Calculated properties

With r2SCAN+rVV10, we obtain for niobium iron antimonide half-Heusler a total spin moment of 0.00 μB/formula unit.
With r2SCAN meta-GGA, we obtain for Ba2Zn3Ga2 (C2/m) a total spin moment of 0.41 μB/formula unit.
Calculations on calcium polonide (F4̄3m, cubic) with r2SCAN meta-GGA yield a total spin moment of 0.00 μB/formula unit.
Calculations on quadruple perovskite SrCu₃Sn₄O₁₂ with revTPSS yield a total spin moment of 3.0 μB/formula unit.
With HSE06 hybrid DFT, we obtain for PbMg₂SnO₆ (R3, rhombohedral) a total spin moment of 0.00 μB/formula unit.
Calculations on Rh₇Co (Fm3̄m, cubic) with SCAN+rVV10 (remark: not the ground state) yield a total spin moment of 3.51 μB/formula unit.
Calculations on C₁₈H₁₅Cl₃CoN₂ (P1̄, triclinic) with r2SCAN+rVV10 yield a total spin moment of 0.00 μB/formula unit.
With HSE06 hybrid DFT, we obtain for CaNiO2 (Cmcm) a total spin moment of 0.00 μB/formula unit.
Calculations on Te₃S₉ (R3, rhombohedral) with r2SCAN+rVV10 yield a total spin moment of 0.00 μB/formula unit.
Calculations on LiCaVO₄ (Cmcm, orthorhombic) with r2SCAN meta-GGA yield a total spin moment of 0.00 μB/formula unit.
Calculations on Mg₂SI₂ (P3̄c1, trigonal) with r2SCAN+rVV10 yield a total spin moment of 0.00 μB/formula unit.
With r2SCAN meta-GGA, we obtain for CsRbBa2Zr2Nb2O12 (P-4m2) a total spin moment of 0.00 μB/formula unit.
Calculations on BaCu₃O₄ (Cmmm, orthorhombic) with DFT (PBEsol) (remark: doubtful: two programs disagree under PBEsol) yield a total spin moment of 0.47 μB/formula unit.
With DFT-LDA, we obtain for IrRhNiAg (Cmm2) a total spin moment of 0.00 μB/formula unit.
With r2SCAN+rVV10, we obtain for Ba₅Hg₃O (P4/nmm, tetragonal) a total spin moment of 0.00 μB/formula unit.
With r2SCAN+rVV10, we obtain for TlAsTe₂ (Fd3̄m, cubic) a total spin moment of 0.00 μB/formula unit.
With r2SCAN meta-GGA, we obtain for YMg₂Ge₂ (P4/mmm, tetragonal) a total spin moment of 0.00 μB/formula unit.
Calculations on Mn₂Co₃Be₂₀Al₅ (I4̄m2, tetragonal) with r2SCAN meta-GGA (remark: the magnetic order is undecided) yield a total spin moment of 4.00 μB/formula unit.
With r2SCAN+rVV10, we obtain for CaSn4Te5 (R-3m) a total spin moment of 0.00 μB/formula unit.
Calculations on K₄TiRuO₆ (Amm2, orthorhombic) with r2SCAN meta-GGA yield a total spin moment of 0.00 μB/formula unit.
Calculations on AlHf₄Ta₂N₈ (I4/mmm, tetragonal) with r2SCAN meta-GGA yield a total spin moment of 0.00 μB/formula unit.
With DFT (PBEsol), we obtain for Ba₂NiCl₄I₂ (I4/mmm, tetragonal) (remark: another spin order may be lower) a total spin moment of 2.00 μB/formula unit.
With r2SCAN meta-GGA, we obtain for Y₂NbC₂ (C2/c, monoclinic) a total spin moment of 0.00 μB/formula unit.
Calculations on Ca₄Ta₂O₉ (P3̄c1, trigonal) with r2SCAN+rVV10 yield a total spin moment of 0.00 μB/formula unit.